First-principles data

hybrid DFT (HSE06) predicts that the point defect O_i in a-Si36.36N18.18O45.45 (at.%) (site average at E_F = E_v, μ from the O2 molecule) (remark: this method failed its lab check in oxides; a learned potential made the glass; HSE06 spreads holes too much in silica) has a defect formation enthalpy in charge state 0 of -0.27 eV, a defect formation enthalpy in charge state -1 of 2.60 eV and a defect formation enthalpy in charge state -2 of 4.96 eV. hybrid DFT (HSE06) gives N on O's site in amorphous HfO2 (mean over sites, Fermi level at the valence band's top, against N2 molecules and O2 molecules) (remark: this method failed its lab check; a learned potential made the glass) a defect formation enthalpy in charge state +1 of 3.19 eV, a defect formation enthalpy in charge state 0 of 5.34 eV and a defect formation enthalpy in charge state -1 of 7.23 eV.